Simulation summary

According to r2SCAN+U shifted to the HSE06 gap, NaLiWCl6 [P-31c] has a calculated E_onset − Eg of 0.13 eV, a lowest photon energy with direct absorption coefficient α_dir ≥ 10 μm⁻¹ of 3.13 eV, a coefficient of direct absorption for 589 nm light of 0.00 per μm and an ideal solar cell efficiency for a 0.5 μm thick absorber with direct absorption only of 12.2 %.
At the r2SCAN+rVV10 level, ordered MoSe0.5S1.5 [P63/mmc] shows a density of 5.42 g/cm^3, a decomposition energy ΔEd (compound minus competing phases) of 1 meV/atom and a cohesive energy of 4.92 eV atom⁻¹.
According to r2SCAN+D3(BJ), TiZrSnS6 [Cm] (under biaxial strain of -1.6% in the (001) plane) has a lowest zone-centre optic mode frequency (negative when imaginary) of 47.17 1/cm.
At the r2SCAN level, Ta4Pt5Ge5 [I-4] shows a number of electrons in occupied 5d states per Ta atom of 3.8, a DOS-weighted average of E − E_VBM over occupied Ta 5d states of -2.68 eV, a number of electrons in occupied 5d states per Pt atom of 8.7, a DOS-weighted average of E − E_VBM over occupied Pt 5d states of -4.32 eV, a number of electrons in occupied 4s states per Ge atom of 1.5 and a DOS-weighted average of E − E_VBM over occupied Ge 4s states of -8.53 eV.